Crystal, Symmetry, Method, Result
WTa₂Pt, P4/mmm, DFT-LDA, volume of the conventional unit cell 64.35 Å³; number of atoms in the cell 4
Sn₃As₂Se₃S₃, P1, DFT (PBEsol), unit cell volume (Z = 1) 283.9 Å³
MgTiNi₂Sb₂, I4̄2d, r2SCAN meta-GGA, unit cell volume (Z = 4) 422.6 Å³
RaCu2O3, I41/amd, r2SCAN+U, unit cell volume (Z = 4) 358.8 Å³; volume per atom 14.95 Å³
MgNi₂H₄, Cmcm, DFT (PBEsol), conventional cell volume 194.6 Å³; number of formula units Z 4; volume per atom 6.950 Å³
Co3Pd, P63/mmc, r2SCAN meta-GGA, cell volume (8 atoms) 95.22 Å³
Zr₇Bi₂, P6̄2m, r2SCAN meta-GGA, volume of the unit cell 214.0 Å³; number of formula units Z 1
TiWN₂, Imm2, r2SCAN meta-GGA, conventional cell volume (Z = 2) 78.32 Å³; volume per atom 9.790 Å³